Calculated properties

r2SCAN+U predicts that In2O5V (space group Pna2_1) (at T = 300 K) has a κ_lat of 4.9 W/m-K, an isotopically pure κph of 5.0 W/m-K, a lattice thermal conductivity at a grain size of 100 nm of 3.3 W/m-K, a thermal diffusivity due to phonons of 1.8 mm²/s, a CV of 2.76 MJ/(m³ K) and a heat-capacity-weighted phonon–phonon linewidth in per cent of frequency of 3.0. r2SCAN+rVV10 gives AsCsEuS3 (space group P2_1/c) (at T = 300 K) a κ_lat of 0.39 W/m-K, an isotopically pure κph of 0.39 W/m-K, a lattice thermal conductivity at a grain size of 100 nm of 0.36 W/m-K, a thermal diffusivity due to phonons of 0.28 mm²/s, a CV of 1.40 MJ/(m³ K) and a heat-capacity-weighted phonon–phonon linewidth in per cent of frequency of 5.3. r2SCAN+U gives hexagonal Ce2O3 (at T = 300 K) an a-axis lattice thermal conductivity of 3.9 W/m-K, a LTC along the b-axis of 3.9 W/m-K and a phonon thermal conductivity parallel to c of 3.8 W/m-K. DFT (r2SCAN) predicts that Sr2B2O5 (space group P21/c) (at 300 K) has an a-axis lattice thermal conductivity of 2.6 W/m-K, a LTC along the b-axis of 2.3 W/m-K and a phonon thermal conductivity parallel to c of 1.9 W/m-K. DFT (r2SCAN) predicts that orthorhombic Ca2Si (at T = 300 K) has an a-axis lattice thermal conductivity of 2.2 W/m-K, a LTC along the b-axis of 2.5 W/m-K and a phonon thermal conductivity parallel to c of 2.5 W/m-K. r2SCAN+U predicts that CoF6Ge (space group R-3) (at T = 300 K) has an a-axis lattice thermal conductivity of 5.7 W/m-K, a LTC along the b-axis of 5.7 W/m-K and a phonon thermal conductivity parallel to c of 7.8 W/m-K. r2SCAN+U gives FeMg2O6Pt (space group R3) (at T = 300 K) an a-axis lattice thermal conductivity of 9.5 W/m-K, a LTC along the b-axis of 9.5 W/m-K and a phonon thermal conductivity parallel to c of 8.5 W/m-K. DFT (r2SCAN) gives InNbO4 (space group C2/m) (at T = 600 K) a κ_lat of 3.5 W/m-K, an isotopically pure κph of 3.5 W/m-K, a lattice thermal conductivity at a grain size of 100 nm of 2.8 W/m-K, a thermal diffusivity due to phonons of 1.3 mm²/s, a CV of 2.67 MJ/(m³ K) and a heat-capacity-weighted phonon–phonon linewidth in per cent of frequency of 5.7. r2SCAN+rVV10 gives Ga4HgSb4Te (space group R3m) (at T = 300 K) an a-axis lattice thermal conductivity of 4.2 W/m-K, a LTC along the b-axis of 4.2 W/m-K and a phonon thermal conductivity parallel to c of 1.0 W/m-K. r2SCAN+rVV10 gives ordered FeTe0.25Se0.75 (space group Amm2) (at T = 300 K) an a-axis lattice thermal conductivity of 7.3 W/m-K, a LTC along the b-axis of 5.8 W/m-K and a phonon thermal conductivity parallel to c of 1.6 W/m-K. DFT (r2SCAN) predicts that FeGaRuTa (space group F-43m) (at T = 600 K) has a κ_lat of 10 W/m-K, an isotopically pure κph of 10 W/m-K, a lattice thermal conductivity at a grain size of 100 nm of 7.6 W/m-K, a thermal diffusivity due to phonons of 3.4 mm²/s, a CV of 2.97 MJ/(m³ K) and a heat-capacity-weighted phonon–phonon linewidth in per cent of frequency of 0.69. DFT (r2SCAN) gives Bi2O7Sr2 (space group Imma) (at T = 300 K) an a-axis lattice thermal conductivity of 2.2 W/m-K, a LTC along the b-axis of 2.4 W/m-K and a phonon thermal conductivity parallel to c of 1.5 W/m-K. DFT (r2SCAN) gives BaAg2Hg2O4 (space group P4/nbm) (at 300 K) an a-axis lattice thermal conductivity of 1.3 W/m-K, a LTC along the b-axis of 1.3 W/m-K and a phonon thermal conductivity parallel to c of 1.7 W/m-K. r2SCAN+U gives CoSnF6 (space group R-3) (at 300 K) a κ_lat of 5.5 W/m-K, an isotopically pure κph of 5.5 W/m-K, a lattice thermal conductivity at a grain size of 100 nm of 4.3 W/m-K, a thermal diffusivity due to phonons of 2.1 mm²/s, a CV of 2.58 MJ/(m³ K) and a heat-capacity-weighted phonon–phonon linewidth in per cent of frequency of 3.1. r2SCAN+rVV10 predicts that BaAsF (space group Cmcm) (at 300 K) (remark: metallic, and in good metals electrons carry most of the heat; the lattice part leaves out scattering by electrons, so may be too high) has a κ_lat of 3.4 W/m-K, an isotopically pure κph of 3.4 W/m-K, a lattice thermal conductivity at a grain size of 100 nm of 2.6 W/m-K, a thermal diffusivity due to phonons of 2.0 mm²/s, a CV of 1.67 MJ/(m³ K) and a heat-capacity-weighted phonon–phonon linewidth in per cent of frequency of 2.4. DFT (r2SCAN) predicts that ErBO3 (space group C2/c) (at 600 K) has an a-axis lattice thermal conductivity of 2.8 W/m-K, a LTC along the b-axis of 2.8 W/m-K and a phonon thermal conductivity parallel to c of 3.5 W/m-K.